Simulation summary

Crystal & Space group & Theory & Result \\
\hline
BaGa$_2$Br$_8$ & P2/c, no. 13 & r2SCAN+rVV10 & Ba 5p orbital occupancy per atom 6.0; normalized first moment of the occupied Ba 5p projected density of states about the VBM -11.37 eV; Ga 4s orbital occupancy per atom 0.9; normalized first moment of the occupied Ga 4s projected density of states about the VBM -6.99 eV; Ga 4p orbital occupancy per atom 1.6; Br 4p orbital occupancy per atom 5.4 \\
CuAgSb & F-43m, no. 216 & r²SCAN & Sb 5p orbital occupancy per atom 3.9; centroid of the occupied Sb 5p PDOS (E$_F$ = 0) -3.31 eV \\